Computed values

Crystal & Method & Remark & Result \\
\hline
melt-quenched amorphous (B$_{2}$O$_{3}$)$_{0.37}$(SiO$_{2}$)$_{0.425}$(TiO$_{2}$)$_{0.205}$ & r²SCAN+rVV10 & a learned potential made the glass; this method failed its lab check; its conductivities tend to be low & Allen-Feldman thermal conductivity (600 K) 0.834 W/(m K) \\
melt-quenched amorphous (Nb$_{2}$O$_{5}$)$_{0.53}$(Ta$_{2}$O$_{5}$)$_{0.47}$ & r²SCAN+rVV10 & a learned potential made the glass; the cells have voids; this method failed its lab check; its conductivities tend to be low & Allen-Feldman thermal conductivity (100 K) 0.355 W/(m K); Allen-Feldman thermal conductivity (150 K) 0.475 W/(m K); Allen-Feldman thermal conductivity (200 K) 0.559 W/(m K); Allen-Feldman thermal conductivity (250 K) 0.620 W/(m K); Allen-Feldman thermal conductivity (400 K) 0.723 W/(m K); Allen-Feldman thermal conductivity (500 K) 0.757 W/(m K) \\
melt-quenched amorphous In$_{2}$O$_{3}$–ZnO–Ga$_{2}$O$_{3}$ (27.9 mol% In$_{2}$O$_{3}$, 52.9 mol% ZnO, 19.1 mol% Ga$_{2}$O$_{3}$) & r²SCAN+rVV10 & a learned potential made the glass; this method failed its lab check; its conductivities tend to be low & Allen-Feldman thermal conductivity (100 K) 0.452 W/(m K); Allen-Feldman thermal conductivity (150 K) 0.586 W/(m K); Allen-Feldman thermal conductivity (200 K) 0.677 W/(m K); Allen-Feldman thermal conductivity (250 K) 0.739 W/(m K); Allen-Feldman thermal conductivity (400 K) 0.833 W/(m K); Allen-Feldman thermal conductivity (500 K) 0.861 W/(m K) \\
melt-quenched amorphous Sb$_{43}$Te$_{57}$ (at.%) & r²SCAN+rVV10 & a learned potential made the glass; this method failed its lab check; its conductivities tend to be low & Allen-Feldman thermal conductivity (600 K) 0.161 W/(m K) \\